| crystal | symmetry | case | method | remark | result |
|---|---|---|---|---|---|
| Cs2LiScBi2 | Ibam | - | HSE | - | calculated E_gap 1.4 eV |
| Ga3La2Eu | P4/mmm, #123 | - | HSE | - | near-Fermi-level density of states (DOS, window half-width ≈ 0.2 eV) 0.490 states/eV per atom; spin polarisation of the electronic states near the Fermi level 8.32 %; Hill shear modulus 29.68 GPa; Young's modulus (Voigt–Reuss–Hill average) 73.31 GPa; C11 69.19 GPa; C12 35.31 GPa |
| CrNb6 | C2/m, #12 | - | HSE12s | - | near-Fermi-level density of states (DOS, window half-width ≈ 0.2 eV) 0.919 states/eV per atom |
| AlZr3N | Cmcm, #63 | - | GGA-PBEsol | - | modulus of rigidity (G) 93 GPa; elastic modulus 229 GPa |
| Cu4Rh | I4/mmm, #139 | - | PET-MAD-S 1.6 (machine-learned potential) | - | lowest zone-centre optic mode frequency (negative when imaginary) 102.6 cm^-1 |
| Co2CsAs2 | I4/mmm, #139 | - | r²SCAN | - | mean atoms-in-molecules (AIM) basin volume for Cs 32.5 Å3; mean atoms-in-molecules (AIM) basin volume for Co 12.9 Å3; mean atoms-in-molecules (AIM) basin volume for As 24.5 Å3 |
| LaNbN2 | P4/nmm | (103) surface | r²SCAN | perhaps lowered by a distortion | surface energy σ 1.0 J/m² |
| CuIn5S8 | C2 | - | r²SCAN | - | volume 25 A^3/atom |
| rock-salt LaP | - | point defect Y(La), growth conditions most conducive to defect formation | r²SCAN+rVV10 with HSE06 band edges | - | ΔE_f(q = 0) with the Fermi energy at the VBM 0.21 eV |
| InAuAgZr | F-43m, #216 | - | r²SCAN | - | 4d orbital population per Zr atom (occupied states) 3.2; DOS-weighted average of E − E_F over occupied Zr 4d states -2.81 eV; 4d orbital population per Ag atom (occupied states) 9.7; DOS-weighted average of E − E_F over occupied Ag 4d states -5.86 eV; 5d orbital population per Au atom (occupied states) 9.5; DOS-weighted average of E − E_F over occupied Au 5d states -5.62 eV |
| Cr2AlMnSe6 | R3, #146 | temperature: 600 K | r²SCAN | metallic, and in good metals electrons carry most of the heat; the lattice part leaves out scattering by electrons, so may be too high | a-axis lattice thermal conductivity of a single 100 nm grain 1.7 W/m-K; lattice thermal conductivity κ_L of an individual 100 nm crystallite along the b axis 1.7 W/m-K; lattice thermal conductivity κ_L of an individual 100 nm crystallite along the c axis 2.1 W/m-K |
| SnGa2Te | I-42d, #122 | - | HSE | - | calculated E_gap 0.6 eV |